Computed values

Eu2CuCoO6 [C2/m] was studied in r2SCAN+U, where its unit cell volume (Z = 2) equals 222.6 Å³. Hf2H4Se3S [Cm] was studied in rVV10, where its unit cell volume equals 412.3 Å³ and its number of formula units Z equals 2. SnGeSe2 [Pmc21] was studied in rev-vdW-DF2, where its unit cell volume equals 203.4 Å³ and its number of formula units Z equals 2. Within SevenNet-0 (machine-learned potential), NbSn2 [Fddd] is found to have a unit cell volume (Z = 16) of 1094 Å³ and a volume per atom of 22.79 Å³. LuInF6 [Imma] was studied in r2SCAN, where its unit cell volume equals 729.9 Å³ and its number of formula units Z equals 4. Ti2Sn [P63/mmc] was studied in MACE-MPA-0 (machine-learned potential), where its unit cell volume (Z = 2) equals 109.2 Å³. Sc5Ga3N8 [P4mm] was studied in PBEsol, where its unit cell volume equals 169.3 Å³ and its number of formula units Z equals 1. Na4GaAlTa2O10 [Cc] was studied in r2SCAN, where its unit cell volume equals 887.8 Å³, its number of formula units Z equals 4 and its volume per atom equals 12.33 Å³. Within SevenNet-l3i5 (machine-learned potential), Hf4N2AsTe [P-6m2] is found to have a unit cell volume (8 atoms) of 129.4 Å³. GaTeCl [Pnnm] was studied in PBE+D3(BJ), where its unit cell volume equals 339.1 Å³ and its number of atoms in the cell equals 12. Within PBEsol+D3(BJ), GaAl3N4 [Pm] is found to have a unit cell volume of 85.54 Å³ and a number of formula units Z of 1. Within r2SCAN+rVV10, Bi4Ti4O13Se [I-4] is found to have a unit cell volume of 623.5 Å³ and a number of atoms in the cell of 44. BeCd3SeTe3 [Pmm2] was studied in LDA, where its unit cell volume equals 224.6 Å³ and its number of formula units Z equals 1. chalcopyrite CuGaTe2 was studied in Hartree-Fock+SOC, where its unit cell volume (Z = 4) equals 505.6 Å³. Hf3GaC [Cmcm] was studied in r2SCAN, where its unit cell volume (Z = 4) equals 339.0 Å³. Within r2SCAN, KIr2B2 [I4/mmm] is found to have a unit cell volume (10 atoms) of 182.1 Å³. LaNbS4 [P2/c] was studied in r2SCAN+SOC, where its unit cell volume (12 atoms) equals 284.1 Å³. ZrTi2O6 [P-31m] was studied in r2SCAN+rVV10, where its unit cell volume (Z = 1) equals 99.00 Å³. Within PBEsol, Fe6Ga4Si5Ge3 [Amm2] is found to have a unit cell volume of 455.8 Å³, a number of formula units Z of 2 and a volume per atom of 12.66 Å³. Within r2SCANh, Y3CuSiS7 [P63] is found to have a unit cell volume of 481.4 Å³, a number of formula units Z of 2 and a volume per atom of 20.06 Å³. Within PBEsol, LuFe4Si2 [P42/mnm] is found to have a unit cell volume (14 atoms) of 176.0 Å³. Within r2SCAN, MgCdS2 [Cm] is found to have a unit cell volume of 767.5 Å³ and a number of formula units Z of 8. Within r2SCAN, PdPtTl2 [Cmcm] is found to have a unit cell volume of 321.4 Å³ and a number of atoms in the cell of 16. ScPtZn [P-62m] was studied in LDA, where its unit cell volume (9 atoms) equals 148.2 Å³. Hf3Al2 [P42/mnm] was studied in r2SCAN+rVV10, where its unit cell volume equals 388.4 Å³ and its number of formula units Z equals 4. Al4N3Sb [Pmm2] was studied in r2SCAN, where its unit cell volume equals 107.3 Å³ and its number of formula units Z equals 1. Sc2Ni2SnSe [R3m] was studied in PBEsol, where its unit cell volume (hexagonal axes, 18 atoms) equals 314.6 Å³. Within SevenNet-l3i5+D3(BJ) (machine-learned potential), GeSi2N4 [Pm] is found to have a unit cell volume (14 atoms) of 154.9 Å³ and a volume per atom of 11.07 Å³. Within r2SCAN, Mg3TeSe2 [P-3m1] is found to have a unit cell volume (Z = 1) of 134.2 Å³. Within BLYP, RbY(TeO3)2 [Pnma] is found to have a unit cell volume (Z = 4) of 828.4 Å³ and a volume per atom of 20.71 Å³. Within r2SCAN+rVV10, Ti4NiAu [P4/mmm] is found to have a unit cell volume of 93.39 Å³, a number of formula units Z of 1 and a volume per atom of 15.57 Å³. Al2GeSiTe2 [P-3m1] was studied in r2SCAN+D4, where its unit cell volume equals 333.5 Å³ and its number of formula units Z equals 2.